monoclinic AlGa3La4 (Cm, monoclinic), (001)-plane biaxial strain: +2% / DFT-PBEsol / D(E) averaged from about 0.2 eV below to about 0.2 eV above EF 1.081 states/eV per atom / strain energy per atom 5.865 meV per atom / average in-plane normal stress (+ tensile, − compressive) 1.569 GPa
cubic AuBa4 (Pm-3m, cubic) / r2SCAN+D3(BJ)-ATM / D(E) averaged from about 0.2 eV below to about 0.2 eV above EF 0.810 states/eV per atom
rock-salt indium arsenide (110) surface, 12.0 Å thick layer / r2SCAN+SOC / D(E) averaged from about 0.2 eV below to about 0.2 eV above EF 0.467 states/eV per atom
tetragonal AlCuZr4 (P4/mmm, tetragonal) / DFT (LDA) / D(E) averaged from about 0.2 eV below to about 0.2 eV above EF 0.839 states/eV per atom